{"compound": "cubic Ni1 Ru1", "space_group": "No. 221", "system": "lattice parameters set to NiMn values", "method": "AM05", "remark": "without LO-TO splitting", "highest phonon wavenumber at q = 0 (without LO–TO splitting) [cm-1]": 247}
{"compound": "orthorhombic Cd1 Cu2 Ge1 Se2 Te2", "space_group": "No. 42", "method": "r²SCAN", "remark": "without LO-TO splitting", "highest phonon wavenumber at q = 0 (without LO–TO splitting) [cm-1]": 241}
{"compound": "trigonal Co2 Mg1 Si2 Sr1", "space_group": "No. 164", "method": "GGA-PBEsol", "remark": "without LO-TO splitting", "highest phonon wavenumber at q = 0 (without LO–TO splitting) [cm-1]": 393}
{"compound": "TiNbNi2Zn2", "space_group": "P-3m1", "method": "r²SCAN", "remark": "without LO-TO splitting", "highest phonon wavenumber at q = 0 (without LO–TO splitting) [cm-1]": 320}
{"compound": "orthorhombic Cd1 Ge1 Li2 Se2 Te2", "space_group": "No. 42", "system": "+2% isotropic strain within the (010) plane", "method": "r²SCAN", "remark": "without LO-TO splitting", "highest phonon wavenumber at q = 0 (without LO–TO splitting) [cm-1]": 339}
{"compound": "rhombohedral Al2 Ga2 N5 Sc1", "space_group": "No. 160", "system": "-1% isotropic strain within the (0001) plane", "method": "r²SCAN", "remark": "without LO-TO splitting", "highest phonon wavenumber at q = 0 (without LO–TO splitting) [cm-1]": 815}
{"compound": "cubic Pd3 V1", "space_group": "No. 221", "method": "r²SCAN", "remark": "without LO-TO splitting", "highest phonon wavenumber at q = 0 (without LO–TO splitting) [cm-1]": 218}
{"compound": "tetragonal C1 N1 Ti2", "space_group": "No. 123", "method": "r²SCAN", "remark": "without LO-TO splitting", "highest phonon wavenumber at q = 0 (without LO–TO splitting) [cm-1]": 608}